First-principles data

ScIr2Ga4 in #166 by rVV10 => formation energy -0.57 eV atom⁻¹
Ba2SnGeSe5 in #36 by r²SCAN+rVV10 => formation energy -1.30 eV atom⁻¹
Fe15Pd44B in #83 by DFT-r2SCAN => formation energy -0.13 eV atom⁻¹
C6H16Cl4MnN2 in #11 by r²SCAN+rVV10 => formation energy -0.45 eV atom⁻¹
Rb2PdH2 in #139 by rSCAN (remark: doubtful: it includes the strain energy of another functional's geometry) => formation energy -0.27 eV atom⁻¹
ordered Cd0.8Zn0.2Te in #160 by DFT-r2SCAN => formation energy -0.56 eV atom⁻¹
tantalum dioxide in #225 by DFT-r2SCAN => formation energy -2.60 eV atom⁻¹
DyMo2SbO9 in #15 by DFT-r2SCAN => formation energy -2.40 eV atom⁻¹
ordered Mg0.5Cd0.5SnP2 in #82 by HSEsol => formation energy -0.26 eV atom⁻¹
ZrNbFe4 in #216 by DFT-r2SCAN => formation energy -0.09 eV atom⁻¹
LaScSe2 in #123 by DFT-HSE06 => formation energy -1.82 eV atom⁻¹
LaNiPdAs2 in P4/nmm by DFT-r2SCAN => formation energy -1.01 eV atom⁻¹
CoSn in #14 by PET-OMat-S (machine-learned potential) => formation energy 0.09 eV atom⁻¹; vs experiment: CoSn (P6/mmm): formation enthalpy -7 kcal/mol (298 K)
PuPtHg in #63 by DFT-r2SCAN => formation energy -0.79 eV atom⁻¹
Nb3CTe3 in P21/m by DFT-r2SCAN => formation energy -0.54 eV atom⁻¹
NaIn2PuBr6 in #146 by r²SCAN+rVV10 => formation energy -1.39 eV atom⁻¹